First-principles data

Ca2MgPt3Zn4 (P-4m2) | r²SCAN | density of states at the Fermi level 0.35 per eV per atom
YSc3 (Pmmn) | r²SCAN | density of states at the Fermi level 0.86 per eV per atom
CaPd2Au (P4/mmm) | r²SCAN | density of states at the Fermi level 0.29 per eV per atom
Y2TiPt3Ga4 (P-4m2) | r²SCAN | density of states at the Fermi level 0.62 per eV per atom
CoNi2Zn4 (I4/mmm) | r²SCAN | density of states at the Fermi level 0.37 per eV per atom
Ta4Ga2CN (P-3m1) | r²SCAN | density of states at the Fermi level 0.28 per eV per atom
Y2Co3Ru (R-3m) | r²SCAN | density of states at the Fermi level 0.51 per eV per atom
Cu3ZrSe4 (Amm2) | r²SCAN | density of states at the Fermi level 0.47 per eV per atom
NaSr2WO6 (P21/c) | r²SCAN | density of states at the Fermi level 0.15 per eV per atom
CaTa2F11 (Ibam) | r²SCAN | density of states at the Fermi level 0.062 per eV per atom
BaCu2Si2 (I4/mmm) | r²SCAN | density of states at the Fermi level 0.40 per eV per atom
FeOTe (Pmma) | r2SCAN+rVV10 | density of states at the Fermi level 0.56 per eV per atom
FeCoRh4Ga2 (P4/mmm) | r²SCAN | density of states at the Fermi level 0.18 per eV per atom
Hf2NbTe2 (I4/mmm) | r2SCAN+rVV10 | density of states at the Fermi level 0.43 per eV per atom
Sc3Ni4Al2 (C2/m) | r²SCAN | density of states at the Fermi level 0.61 per eV per atom
Mg4PtAg3 (P4/mmm) | r²SCAN | density of states at the Fermi level 0.28 per eV per atom
CaAu2InGa (P4/nmm) | r²SCAN | density of states at the Fermi level 0.39 per eV per atom
Hf3Ni2Zn3 (P-62m) | r²SCAN | density of states at the Fermi level 0.80 per eV per atom
Ag2InGeSe4 (Pmn21) | r2SCAN+rVV10 | density of states at the Fermi level 0.16 per eV per atom
Cu2BCl6 (Ibam) | r2SCAN+U+rVV10 | density of states at the Fermi level 0.12 per eV per atom
Ba2Ga5Sn3 (P-4m2) | r²SCAN | density of states at the Fermi level 0.30 per eV per atom
AgBi2IrO6 (R3) | r²SCAN | density of states at the Fermi level 0.15 per eV per atom
RhPdCuSb (F-43m) | r²SCAN | density of states at the Fermi level 0.55 per eV per atom
Ti3Ni4Ge2Si2 (Immm) | r²SCAN | density of states at the Fermi level 0.15 per eV per atom
Zr3CuZn8 (R3m) | r²SCAN | density of states at the Fermi level 0.36 per eV per atom
Ca4In2Ga (R-3m) | r²SCAN | density of states at the Fermi level 0.62 per eV per atom
Y3Cu11Si4 (P63/mmc) | r²SCAN | density of states at the Fermi level 0.34 per eV per atom
Hf3Zr3TiN8 (R-3m) | r²SCAN | density of states at the Fermi level 0.25 per eV per atom
SrRu2IrGa4 (R-3m) | r²SCAN | density of states at the Fermi level 0.48 per eV per atom
La3Ag4Zn2 (C2/m) | r²SCAN | density of states at the Fermi level 0.70 per eV per atom
ScZr5Al2 (Pbam) | r²SCAN | density of states at the Fermi level 0.86 per eV per atom
CaPt2Si2 (P4/nmm) | r²SCAN | density of states at the Fermi level 0.41 per eV per atom